Computed values

Formula, Symmetry, System, Functional, Frequency ω at which the normalized cumulative κL reaches 50% [1/cm], Frequency ω at which the normalized cumulative κL reaches 90% [1/cm]
Sn5O6, P21/c, T = 600 K, r²SCAN+rVV10, 40, 157